Compound  Symmetry  System  Functional  Result
ScAu₂  No. 139  (112) face  r2SCAN meta-GGA  WF 3.5 eV
KNi4P3  P4/mmm  -  r2SCAN meta-GGA  formation energy from the elements -0.5 eV/atom